Calculated properties

Crystal, Symmetry, Theory, Result
rhombohedral Hf2SnB, R-3m, r²SCAN, number of electrons in occupied 2p states per B atom 2.7; occupied B 2p band center relative to the Fermi level -2.03 eV
orthorhombic ScCoGe, Pnma, r²SCAN, number of electrons in occupied 3d states per Sc atom 1.9; occupied Sc 3d band center relative to the Fermi level -2.14 eV; number of electrons in occupied 3d states per Co atom 7.9; occupied Co 3d band center relative to the Fermi level -1.96 eV; number of electrons in occupied 4s states per Ge atom 1.4; occupied Ge 4s band center relative to the Fermi level -9.32 eV
TaNb2Se4S2, Cm, r2SCAN+rVV10, number of electrons in occupied 5d states per Ta atom 3.7; number of electrons in occupied 4d states per Nb atom 4.1; occupied Nb 4d band center relative to the Fermi level -2.63 eV; number of electrons in occupied 4p states per Se atom 4.3; occupied Se 4p band center relative to the Fermi level -2.72 eV; number of electrons in occupied 3p states per S atom 4.4
rhombohedral Ti2GeN, R-3m, r²SCAN, number of electrons in occupied 2p states per N atom 4.1; occupied N 2p band center relative to the Fermi level -5.82 eV
rhombohedral Na4Ce3PaSe8, R-3m, r2SCAN+rVV10, number of electrons in occupied 4p states per Se atom 4.7; occupied Se 4p band center relative to the Fermi level -3.78 eV
monoclinic K3In2RhO6, C2/m, r²SCAN, number of electrons in occupied 4d states per Rh atom 7.3; occupied Rh 4d band centre relative to the VBM -1.80 eV; number of electrons in occupied 2p states per O atom 5.0; occupied O 2p band centre relative to the VBM -3.11 eV
Na2Pt(BO3)2, R-3, r²SCAN, number of electrons in occupied 5d states per Pt atom 7.7; occupied Pt 5d band centre relative to the VBM -3.29 eV; number of electrons in occupied 2p states per B atom 1.0; occupied B 2p band centre relative to the VBM -5.12 eV; number of electrons in occupied 2p states per O atom 5.0; occupied O 2p band centre relative to the VBM -3.56 eV
tetragonal TiW, P4/nmm, r²SCAN, number of electrons in occupied 3d states per Ti atom 2.9; occupied Ti 3d band center relative to the Fermi level -1.40 eV; number of electrons in occupied 5d states per W atom 5.1; occupied W 5d band center relative to the Fermi level -2.22 eV
Na7U5Si4O24, P-1, r2SCAN+U, number of electrons in occupied 6d states per U atom 1.6; occupied U 6d band centre relative to the VBM -4.98 eV; number of electrons in occupied 5f states per U atom 2.6; occupied U 5f band centre relative to the VBM -2.35 eV; number of electrons in occupied 3p states per Si atom 0.9; occupied Si 3p band centre relative to the VBM -5.90 eV
Mg7(HAsO4)4(AsO4)2, P-1, r²SCAN, number of electrons in occupied 2p states per O atom 5.1; occupied O 2p band centre relative to the VBM -2.40 eV
monoclinic CsUO3F, P21/m, r²SCAN, number of electrons in occupied 5p states per Cs atom 5.9; occupied Cs 5p band centre relative to the VBM -6.50 eV; number of electrons in occupied 6d states per U atom 1.6; occupied U 6d band centre relative to the VBM -3.42 eV; number of electrons in occupied 5f states per U atom 2.5; occupied U 5f band centre relative to the VBM -1.84 eV
monoclinic C10H10N2S6Zn, C2/c, r2SCAN+rVV10, number of electrons in occupied 2p states per N atom 3.7; occupied N 2p band centre relative to the VBM -5.41 eV; number of electrons in occupied 1s states per H atom 0.7; occupied H 1s band centre relative to the VBM -6.62 eV; number of electrons in occupied 3d states per Zn atom 10; occupied Zn 3d band centre relative to the VBM -5.78 eV
monoclinic Sr3La2PuTe6, C2/m, r2SCAN+rVV10, number of electrons in occupied 5d states per La atom 2.2; number of electrons in occupied 4f states per La atom 0.2; occupied La 4f band center relative to the Fermi level -2.53 eV; number of electrons in occupied 6d states per Pu atom 2.0; number of electrons in occupied 5f states per Pu atom 5.7; occupied Pu 5f band center relative to the Fermi level -0.68 eV
tetragonal Mg2Pt9Sb, P4/mmm, r²SCAN, number of electrons in occupied 5d states per Pt atom 9.1; occupied Pt 5d band center relative to the Fermi level -3.36 eV; number of electrons in occupied 5s states per Sb atom 1.7; occupied Sb 5s band center relative to the Fermi level -9.93 eV; number of electrons in occupied 5p states per Sb atom 3.0; occupied Sb 5p band center relative to the Fermi level -5.77 eV
orthorhombic HSO3F, P212121, r2SCAN+rVV10, number of electrons in occupied 2p states per F atom 5.4; occupied F 2p band centre relative to the VBM -4.39 eV
monoclinic K2InCrBr6, P21/c, r2SCAN+U+rVV10, number of electrons in occupied 3p states per K atom 6.0; occupied K 3p band centre relative to the VBM -13.46 eV; number of electrons in occupied 5s states per In atom 1.8; occupied In 5s band centre relative to the VBM -2.87 eV; number of electrons in occupied 5p states per In atom 1.0; number of electrons in occupied 3d states per Cr atom 4.6
La4PdCu, P4/mcc, r²SCAN, number of electrons in occupied 3d states per Cu atom 9.7; occupied Cu 3d band center relative to the Fermi level -3.13 eV
ZrNb3, Immm, r²SCAN, number of electrons in occupied 4d states per Zr atom 3.0; occupied Zr 4d band center relative to the Fermi level -1.56 eV; number of electrons in occupied 4d states per Nb atom 4.3; occupied Nb 4d band center relative to the Fermi level -1.54 eV
CsCl-type YbIr, -, r²SCAN, number of electrons in occupied 5d states per Yb atom 2.2; occupied Yb 5d band center relative to the Fermi level -2.78 eV; number of electrons in occupied 4f states per Yb atom 13.4; occupied Yb 4f band center relative to the Fermi level -1.35 eV; number of electrons in occupied 5d states per Ir atom 8.0; occupied Ir 5d band center relative to the Fermi level -2.28 eV
orthorhombic Y5PdGa2, Pbam, r²SCAN, number of electrons in occupied 4p states per Ga atom 2.6; occupied Ga 4p band center relative to the Fermi level -1.42 eV
rhombohedral LaAuO2, R-3m, r²SCAN, number of electrons in occupied 2p states per O atom 4.8; occupied O 2p band centre relative to the VBM -2.60 eV
monoclinic Rb3NaAg2Sb2, Pm, r2SCAN+rVV10, number of electrons in occupied 4p states per Rb atom 6.0; occupied Rb 4p band centre relative to the VBM -11.79 eV; number of electrons in occupied 4d states per Ag atom 9.9; occupied Ag 4d band centre relative to the VBM -3.92 eV; number of electrons in occupied 5s states per Sb atom 1.7; occupied Sb 5s band centre relative to the VBM -8.12 eV
Ga-1212 (Sr2PrCu2GaO7), -, r2SCAN+U, number of electrons in occupied 4p states per Ga atom 0.8; occupied Ga 4p band centre relative to the VBM -3.15 eV; number of electrons in occupied 2p states per O atom 5.1; occupied O 2p band centre relative to the VBM -2.28 eV
La2Mo2O7, I41/a, r2SCAN+U, number of electrons in occupied 2p states per O atom 4.8; occupied O 2p band centre relative to the VBM -3.89 eV
Sr4Al6O12(SO4), I-43m, r²SCAN, number of electrons in occupied 3p states per Al atom 0.7; occupied Al 3p band centre relative to the VBM -2.53 eV; number of electrons in occupied 3p states per S atom 1.2; occupied S 3p band centre relative to the VBM -6.21 eV; number of electrons in occupied 2p states per O atom 5.2; occupied O 2p band centre relative to the VBM -1.83 eV
CdMoO2(PO4), P21/c, r2SCAN+U, number of electrons in occupied 2p states per O atom 5.0; occupied O 2p band centre relative to the VBM -3.53 eV
monoclinic CaPbGeO5, C2/c, r²SCAN, number of electrons in occupied 6s states per Pb atom 0.9; occupied Pb 6s band centre relative to the VBM -6.87 eV; number of electrons in occupied 6p states per Pb atom 0.9; occupied Pb 6p band centre relative to the VBM -3.32 eV; number of electrons in occupied 4s states per Ge atom 0.6; occupied Ge 4s band centre relative to the VBM -6.49 eV
cubic Cs2RbVCl6, Fm-3m, r2SCAN+U+rVV10, number of electrons in occupied 5p states per Cs atom 6.0; occupied Cs 5p band centre relative to the VBM -7.12 eV; number of electrons in occupied 4p states per Rb atom 6.0; occupied Rb 4p band centre relative to the VBM -9.37 eV; number of electrons in occupied 3d states per V atom 3.4; occupied V 3d band centre relative to the VBM -1.83 eV
triclinic C14H14CdCl2N2O, P-1, r2SCAN+rVV10, number of electrons in occupied 2p states per N atom 3.6; occupied N 2p band centre relative to the VBM -4.72 eV; number of electrons in occupied 1s states per H atom 0.7; occupied H 1s band centre relative to the VBM -5.61 eV; number of electrons in occupied 4d states per Cd atom 10; occupied Cd 4d band centre relative to the VBM -7.26 eV
tetragonal La2ScPt3Al4, P-4m2, r²SCAN, number of electrons in occupied 5d states per Pt atom 9.0; occupied Pt 5d band center relative to the Fermi level -3.67 eV; number of electrons in occupied 3p states per Al atom 2.2; occupied Al 3p band center relative to the Fermi level -2.74 eV
hexagonal Sr2Zn2SnSi, P-6m2, r²SCAN, number of electrons in occupied 3d states per Zn atom 10; occupied Zn 3d band center relative to the Fermi level -7.77 eV; number of electrons in occupied 5s states per Sn atom 1.7; occupied Sn 5s band center relative to the Fermi level -7.64 eV; number of electrons in occupied 5p states per Sn atom 4.3; occupied Sn 5p band center relative to the Fermi level -2.14 eV
Sc2Ag3Sn3, Pmmm, r²SCAN, number of electrons in occupied 3d states per Sc atom 2.0; occupied Sc 3d band center relative to the Fermi level -1.77 eV; number of electrons in occupied 4d states per Ag atom 9.8; occupied Ag 4d band center relative to the Fermi level -4.97 eV; number of electrons in occupied 5s states per Sn atom 1.5; occupied Sn 5s band center relative to the Fermi level -7.47 eV